r2SCAN+U run on Cl2LaO2U [#99], evaluated at temperature T = 600 K finished: median free path (heat carriers) = 3.9 nm, median speed (heat carriers) = 2.2 km/s, median lifetime (heat carriers) = 2.1 ps
r2SCAN meta-GGA run on B14CaMg [#74], evaluated at temperature T = 600 K finished: median free path (heat carriers) = 35 nm, median speed (heat carriers) = 5.9 km/s, median lifetime (heat carriers) = 4.6 ps